| compound | symmetry | case | functional | remark | result |
|---|---|---|---|---|---|
| h-boron nitride | - | B-on-N antisite defect complexed with a B-on-N antisite defect | DFT-r2SCAN | - | trap level E_t − E_v (0/+) 0.38 eV; trap level E_t − E_v (−/0) 3.27 eV; trap level E_t − E_v (2−/−) 4.41 eV |
| HfZn2 on diamond(111) | - | - | r²SCAN with HSE06 band edges | this method failed its lab check | barrier height Φ_Bn 4.10 eV; barrier height Φ_Bp 1.20 eV |
| Sn (100) bonded to Re-terminated ReB2 (0001) (rhenium diboride structure) | - | - | r²SCAN+rVV10 | - | W_sep 3.15 J m⁻²; work of adhesion (limited to the metal's work of cohesion) 1.19 J m⁻²; wetting angle θ 0 degrees; interfacial separation 2.28 Å |
| SrSnWO6 | P-31c, No. 163 | - | DFT-r2SCAN | - | elastic constant C11 224 GPa; elastic constant C12 117 GPa; elastic constant C13 54.0 GPa; elastic constant C33 94.5 GPa; elastic constant C44 37.6 GPa; elastic constant C15 16.0 GPa |